We ran DFT-r2SCAN on PrNiGa (space group Pnma) and found that its position of the reflectivity dip is 400 nm and its reflectance at the dip minimum is 47 %.
We ran DFT-r2SCAN on TaN (space group P-62m, No. 189) and found that its position of the reflectivity dip is 570 nm and its reflectance at the dip minimum is 41 %.
When Y3Zn4Ga2 (space group C2/m) is calculated with DFT-r2SCAN, the position of the reflectivity dip is 430 nm and the reflectance at the dip minimum is 35 %.
We ran DFT-r2SCAN on Y6Ru5Pt (space group Immm, No. 71) and found that its position of the reflectivity dip is 410 nm and its reflectance at the dip minimum is 36 %.
When La5Ge3C (space group P6_3/mcm, No. 193) is calculated with DFT-r2SCAN, the position of the reflectivity dip is 670 nm and the reflectance at the dip minimum is 42 %.
When Ca3Ag2Sn (space group P-3m1, No. 164) is calculated with DFT-r2SCAN, the position of the reflectivity dip is 510 nm and the reflectance at the dip minimum is 42 %.
When Sc3RhPd2 (space group P4/mmm, No. 123) is calculated with DFT-r2SCAN, the position of the reflectivity dip is 420 nm and the reflectance at the dip minimum is 23 %.
When Ir2InB2 (space group Fddd, No. 70) is calculated with DFT-r2SCAN, the position of the reflectivity dip is 510 nm and the reflectance at the dip minimum is 38 %.
We ran DFT-r2SCAN on LiTh2Ir4Si3 (space group P-4m2, No. 115) and found that its position of the reflectivity dip is 560 nm and its reflectance at the dip minimum is 46 %.
We ran DFT-r2SCAN on MoGaGe (space group Fdd2) and found that its position of the reflectivity dip is 440 nm and its reflectance at the dip minimum is 42 %.
We ran DFT-r2SCAN on Ti3Nb3GeSi2 (space group P-62m) and found that its position of the reflectivity dip is 440 nm and its reflectance at the dip minimum is 41 %.
We ran DFT-r2SCAN on SrAl2Sn2 (space group I4/mmm) and found that its position of the reflectivity dip is 740 nm and its reflectance at the dip minimum is 49 %.